Calculated properties

compound; space group; functional; result; experimental value
KSbTe2; R-3m, No. 166; r2SCAN meta-GGA; "density 4.82 g/cm³; energy above competing phases -5 meV/atom; cohesive energy 2.60 eV/atom"; -
LiAs3O4Cl2; Pc, No. 7; r2SCAN+rVV10; "density 3.80 g/cm³; energy above competing phases 28 meV/atom; cohesive energy 3.87 eV/atom"; -
Lu2IrSiTe; P63/mmc, No. 194; r2SCAN meta-GGA; "density 10.17 g/cm³; energy above competing phases 34 meV/atom; cohesive energy 5.78 eV/atom; states at Fermi level 0.53 per eV per atom"; -
HfTiN; Cmmm, No. 65; r2SCAN meta-GGA; "density 9.64 g/cm³; cohesive energy 6.67 eV/atom; states at Fermi level 0.42 per eV per atom"; -
GdCoGe; Pnma; r2SCAN meta-GGA; "density 8.88 g/cm³; energy above competing phases 42 meV/atom; cohesive energy 4.78 eV/atom; states at Fermi level 0.71 per eV per atom"; -
Rb2TlGaF6; Fm-3m; r2SCAN meta-GGA; "density 5.07 g/cm³; cohesive energy 3.97 eV/atom"; -
LiTaWO6; R3, No. 146; r2SCAN meta-GGA; "density 7.46 g/cm³; energy above competing phases 16 meV/atom; cohesive energy 6.49 eV/atom"; -
TaSeS2; P21/m, No. 11; vdW-DF3-opt2; "density 6.81 g/cm³; energy above competing phases 28 meV/atom; states at Fermi level 0.08 per eV per atom"; -
Sr2ZnTeO6; I4/m; r2SCAN+rVV10; "density 6.20 g/cm³; energy above competing phases -7 meV/atom; cohesive energy 4.82 eV/atom"; -
SnS2; Fd-3m; r2SCAN meta-GGA; "density 4.27 g/cm³; energy above competing phases -79 meV/atom; cohesive energy 3.54 eV/atom"; "SnS2 (P-3m1): cohesive energy 3.49 eV per atom (heats of formation); SnS2 (hexagonal, P-3m1): density 4.5 g/cm³"
MoAl5; R-3c, No. 167; r2SCAN meta-GGA; "density 4.22 g/cm³; energy above competing phases 8 meV/atom; cohesive energy 4.19 eV/atom; states at Fermi level 0.23 per eV per atom"; MoAl5 (phase not stated): density 3.981 g/cm³ (X-ray)
ordered Ge0.75Si0.25O2; P21/c, No. 14; r2SCAN meta-GGA; "density 5.81 g/cm³; energy above competing phases 48 meV/atom; cohesive energy 5.32 eV/atom"; -
CrTc3O6; P1; r2SCAN+U; "density 7.13 g/cm³; energy above competing phases 192 meV/atom; states at Fermi level 0.13 per eV per atom"; -
CsAsF4; P21, No. 4; r2SCAN meta-GGA; "density 3.90 g/cm³; energy above competing phases 8 meV/atom"; -
NdReOsB2; Fdd2, No. 43; r2SCAN meta-GGA; "density 11.80 g/cm³; states at Fermi level 0.483 per eV per atom"; -
KMgVO4; Cc, No. 9; r2SCAN+rVV10; "density 2.63 g/cm³; energy above competing phases 43 meV/atom; cohesive energy 5.42 eV/atom"; -
MnS3; P-1, No. 2; DFT (PBE); "density 2.36 g/cm³; energy above competing phases 87 meV/atom; cohesive energy 3.62 eV/atom"; -
KGaH3; P-1; r2SCAN+rVV10; "density 2.08 g/cm³; cohesive energy 2.44 eV/atom"; -
Zr3C2N; P63/mmc, No. 194; r2SCAN meta-GGA; "density 6.66 g/cm³; energy above competing phases 115 meV/atom; cohesive energy 7.43 eV/atom; states at Fermi level 0.19 per eV per atom"; -
KCr2F6; P21/c; r2SCAN+U; "density 3.38 g/cm³; energy above competing phases 1 meV/atom"; -
CrTiO4; I41md, No. 109; r2SCAN+U; "density 4.55 g/cm³; energy above competing phases 52 meV/atom; states at Fermi level 0.04 per eV per atom"; -
RbAlF4; P4/mmm, No. 123; r2SCAN+rVV10; "density 3.79 g/cm³; energy above competing phases 7 meV/atom; cohesive energy 5.05 eV/atom"; -
Ra3CuBeO5; P21/m; r2SCAN meta-GGA; "density 7.16 g/cm³; energy above competing phases 17 meV/atom; cohesive energy 4.93 eV/atom"; -
DyPdTl; P-62m; DFT (PBE); "density 11.61 g/cm³; energy above competing phases 10 meV/atom; states at Fermi level 0.86 per eV per atom"; -
TiVB2; Amm2, No. 38; r2SCAN meta-GGA; "density 5.14 g/cm³; energy above competing phases 17 meV/atom; cohesive energy 6.33 eV/atom; states at Fermi level 0.47 per eV per atom"; -
CsCu2ICl2; Cmcm, No. 63; r2SCAN+rVV10; "density 4.60 g/cm³; energy above competing phases 8 meV/atom; cohesive energy 3.26 eV/atom"; -
Cs2Cu7Te2Se4; P4mm; r2SCAN meta-GGA; "density 6.31 g/cm³; energy above competing phases 9 meV/atom; cohesive energy 3.35 eV/atom; states at Fermi level 0.42 per eV per atom"; -
CsLiSO4; F-43m; r2SCAN meta-GGA; "density 3.12 g/cm³; energy above competing phases 37 meV/atom; cohesive energy 4.39 eV/atom"; -
B3AsO6; P31m, No. 157; r2SCAN+rVV10; "density 3.32 g/cm³; energy above competing phases 252 meV/atom; cohesive energy 5.92 eV/atom"; -
Na3ZrF6; C2/m, No. 12; r2SCAN meta-GGA; "density 3.23 g/cm³; energy above competing phases 126 meV/atom; cohesive energy 4.65 eV/atom"; -
ordered Cs0.5K0.5Sn; C2/c, No. 15; r2SCAN meta-GGA; "density 3.74 g/cm³; energy above competing phases 24 meV/atom; cohesive energy 2.39 eV/atom"; -
LiCuMoO4; I-4, No. 82; DFT (PBE); "density 3.90 g/cm³; energy above competing phases 48 meV/atom; cohesive energy 5.12 eV/atom"; -